Calculated properties

Ba2CoTeO6 [Fm-3m] was studied in harmonic phonons (r²SCAN+U, with PBE+U's Born charges), where its lowest phonon frequency ω_min in r2SCAN+U (negative if imaginary, otherwise set to 0) equals 0 cm^-1, its upper limit of the r²SCAN+U phonon spectrum equals 709 cm^-1, its r²SCAN+U mean phonon frequency ⟨ω⟩ equals 302 cm^-1, its ratio of upper to lower edge of the lowest phonon band gap (r2SCAN+U, 1 if no gap) equals 1.14, its phonon zero-point energy E_ZP from r2SCAN with a Hubbard U correction equals 56.1 meV atom⁻¹ and its phonon entropy at 298 K calculated with r²SCAN+U equals 232 J/(mol K).